Crystal & Symmetry & Functional & Photon energy of the first bright exciton, with its try's spin-orbit shift [eV] \\
\hline
Ta$_2$O$_3$(TeO$_3$)$_2$ & P2$_1$/c, #14 & derived from HSE06, and from the Bethe-Salpeter equation (on r2SCAN's bands, from G0W0's gap), with any spin-orbit correction & 4.55 \\